DFT results

r2SCAN run on lithium yttrium aluminum oxide Li₂YAlO₄ [I4̄2m] finished: unit cell volume (16 atoms) = 163.2 Å³
r2SCAN run on Mg-Ni-Ga compound Mg₆Ni₂Ga [Immm] finished: unit cell volume = 654.8 Å³, number of atoms in the cell = 36
HSE06 run on thorium titanium oxide ThTiO₄ [I4₁/amd] finished: unit cell volume (24 atoms) = 354.7 Å³
PET-OMat-S+D3(BJ) (machine-learned potential) run on Ga₂Al₂BP₅ [R3m] finished: unit cell volume (hexagonal axes, Z = 3) = 553.3 Å³, volume per atom = 18.44 Å³
PBEsol run on Pb6STe2Se3 [C2/m] finished: unit cell volume = 704.2 Å³, number of formula units Z = 2
r2SCAN run on Mg7Si8O22(O2) [C2/m] finished: unit cell volume = 902.5 Å³, number of formula units Z = 2, volume per atom = 11.57 Å³
r2SCAN run on scandium thallium indium telluride Sc₃Tl₂InTe₆ [C2/m] finished: unit cell volume = 757.6 Å³, number of formula units Z = 2
MACE-MPA-0 (machine-learned potential) run on Mn-Ir-Al compound MnIr₃Al₂ [P3̄m1] finished: unit cell volume = 83.04 Å³, number of formula units Z = 1
r2SCANh run on lutetium bismuth tantalum oxide Lu₇BiTa₈O₃₂ [C2] finished: unit cell volume (Z = 2) = 1155 Å³
r2SCAN run on strontium tin oxide SrSnO₂ [Pca2₁] finished: unit cell volume = 296.8 Å³, number of formula units Z = 4, volume per atom = 18.55 Å³
MACE-MPA-0 (machine-learned potential) run on vanadium iron cobalt nitride VFe₂CoN [Pmmm] finished: unit cell volume (5 atoms) = 53.65 Å³
r2SCAN run on iron boride FeB [Pnma] (remark: doubtful) finished: unit cell volume (Z = 4) = 65.33 Å³
MS2 run on B2 ScRu [Pm3̄m] finished: unit cell volume = 32.52 Å³, number of atoms in the cell = 2
PBEsol run on HfSi₂GeO₈ [Cmmm] finished: unit cell volume = 225.0 Å³, number of atoms in the cell = 24
r2SCAN run on Al finished: unit cell volume = 63.49 Å³, number of atoms in the cell = 4
r2SCAN run on indium gallium antimonide In₅GaSb₆ [P31m] finished: unit cell volume = 408.9 Å³, number of atoms in the cell = 12
PET-OMat-S (machine-learned potential) run on As3Se2S [P-3m1] (remark: doubtful: it relaxed to a cell whose proportions differ from the given one's by over 8%) finished: unit cell volume = 125.2 Å³, number of formula units Z = 1
PBEsol run on Sr-Pt-Zn compound SrPtZn₂ [R3m] finished: unit cell volume (hexagonal axes, 12 atoms) = 263.3 Å³
r2SCAN run on plutonium selenide PuSe₂ [P4/nmm] finished: unit cell volume = 143.6 Å³, number of formula units Z = 2
PBEsol run on Ru-Ir-Ni compound Ru₃IrNi₂ [P3m1] finished: unit cell volume = 75.91 Å³, number of formula units Z = 1
LDA run on Hg₂STe [Pmc2₁] finished: unit cell volume = 232.5 Å³, number of formula units Z = 2, volume per atom = 29.06 Å³
rev-vdW-DF2 run on Y₄BNS₂ [P2/m] finished: unit cell volume (Z = 1) = 150.3 Å³, volume per atom = 18.79 Å³
r2SCAN run on Sc-Cu-Ga compound Sc₂CuGa₂ [C2/m] finished: unit cell volume = 356.6 Å³, number of formula units Z = 4, volume per atom = 17.83 Å³
r2SCAN run on Ta-Co-Al compound TaCo₃Al₂ [P4/mmm] finished: unit cell volume = 72.68 Å³, number of formula units Z = 1
PBE run on BaPdAgIn2 [I4mm] finished: unit cell volume (10 atoms) = 268.4 Å³, volume per atom = 26.84 Å³
r2SCAN+rVV10 run on C₁₂H₈B₂I₂ [C2/m] finished: unit cell volume = 595.2 Å³, number of atoms in the cell = 48
r2SCAN run on Ga₃O₂N [Cmce] finished: unit cell volume = 626.4 Å³, number of atoms in the cell = 48
r2SCAN+rVV10 run on SrHf(BO₃)₂ [R3̄] finished: unit cell volume (hexagonal axes, Z = 3) = 359.4 Å³
PBEsol run on Lu₂GeTe [I4̄2d] finished: unit cell volume = 552.2 Å³, number of atoms in the cell = 16
PET-OMAD-S (machine-learned potential) run on YSc2In2N5 [R-3m] finished: unit cell volume (hexagonal axes) = 369.9 Å³, number of formula units Z = 3
TPSSh run on In3Al3As2Sb4 [P3m1] finished: unit cell volume = 361.2 Å³, number of atoms in the cell = 12
PBEsol run on scandium gold oxide ScAu₃O₆ [P1̄] finished: unit cell volume = 133.6 Å³, number of atoms in the cell = 10